Crystal, Space group, Functional, Result
YRhAuAg, Pmmm, vdW-DF3-opt2, unit cell volume (4 atoms) 72.12 Å³; volume per atom 18.03 Å³
CdHg3Te4, R3m, Stillinger-Weber (force field), unit cell volume (hexagonal axes) 810.5 Å³; number of formula units Z 3
LaPdCu2, Cmcm, DFT-r2SCAN, unit cell volume 295.0 Å³; number of formula units Z 4
AgCuSe (copper silver selenide), Cmcm, DFT-r2SCAN, unit cell volume 240.6 Å³; number of atoms in the cell 12; volume per atom 20.05 Å³
Ga4SeS3, P-6m2, PBE+D3(BJ), unit-cell volume 359.4 Å³; number of formula units Z 2
Li7Mg4N5, R3m, DFT-r2SCAN, "unit cell volume (hexagonal axes, 48 atoms) 492.5 Å³"
kesterite silver zinc tin sulfide, -, DFT-PBEsol, volume of the unit cell 356.4 Å³; number of atoms in the cell 16
ordered Ba0.5Sr0.5PtP, P-3m1, r2SCAN+rVV10, cell volume V 136.7 Å³; number of atoms in the cell 6
ThMgIn2, P4/mmm, DFT-r2SCAN, volume of the unit cell 104.1 Å³; number of atoms in the cell 4
PtPd2Ga, P4/mmm, r2SCAN+SOC, cell volume (4 atoms) 58.93 Å³
GaAlPN, P3m1, PET-OMat-S (machine-learned potential), unit-cell volume 63.70 Å³; number of atoms in the cell 4
CSe2, P42/mnm, rVV10, conventional cell volume (Z = 2) 176.4 Å³